First-principles data

BrCl3I4Zr4 (P1, #1)
functional: LDA
volume of the unit cell: 314.4 Å³
number of formula units Z: 1

Sr6Ca6SnSi5 (P-6)
functional: r2SCAN
volume of the unit cell (18 atoms): 561.8 Å³